First-principles data

Formula & Space group & Functional & Remark & Result \\
\hline
monoclinic CuCdAlTe3 & Cm & a thermal average over PBEsol's bands (fitted to HSE06's, with spin-orbit coupling) & - & electrons' conductivity mass on HSE06's bands 0.149 mₑ \\
Sc4ZnGaO & Cmcm & r2SCAN & - & plasma frequency 1.82 eV; rms Fermi velocity 2.21 ×10⁵ m/s; resistivity times mean free path 36.4 ×10⁻¹⁶ Ω m²; lowest plasma frequency 1.67 eV; highest plasma frequency 1.91 eV; resistivity times mean free path along best axis 33.0 ×10⁻¹⁶ Ω m² \\
orthorhombic ZnCdHg2SeTe3 & Pmm2 & PBEsol & - & volume 31.1 Å³ per atom \\
orthorhombic Pr3RuO7 & Amm2 & r2SCAN & - & hole mass (along b) 8.0 m_e; hole mass (along c) 12 m_e \\
tetragonal Hf2TiZnN & P4/mmm & r2SCAN & - & sizes of spin moments (with spin-orbit coupling, Ti) 0.33 μB \\
trigonal Cu3Bi & P-3m1 & r²SCAN+rVV10 & - & width of hyperbolic range 0.00 eV; mean interband ε2 from 800 to 2500 nm 35 \\
MnFeSn4 & I422 & r2SCAN & - & field gradient Vzz (Sn) -13.7 ×10²¹ V/m²; field gradient's asymmetry (Sn) 0.20 \\
hexagonal Nd(ClO4)3 & P6_3/m & r2SCAN & - & vibrational free energy (50 K) 93 meV/atom; vibrational free energy (100 K) 91 meV/atom; vibrational free energy (200 K) 80 meV/atom; vibrational free energy (298 K) 62 meV/atom; vibrational free energy (600 K) -21 meV/atom; vibrational free energy (1000 K) -183 meV/atom \\
Si18.5Al10.6P5.1O65.8 glass & - & r²SCAN with HSE06's shift & a learned potential made the glass & calculated Tauc gap 6.988 eV; refractive index at 633 nm 1.501 \\
tetragonal La2Rh4Ga3Sn & P-4m2 & r2SCAN & - & states at the Fermi level per eV per atom of its element (Sn 5p) 0.67 \\
monoclinic La4Ti3O8S4 & C2 & HSE06 & - & calculated band gap 2.30 eV \\
rhombohedral TiW5Re4 & R-3m & r2SCAN & - & density 18.49 g/cm³; energy above competing phases 23 meV/atom; cohesive energy 7.61 eV/atom; states at Fermi level 0.53 per eV per atom \\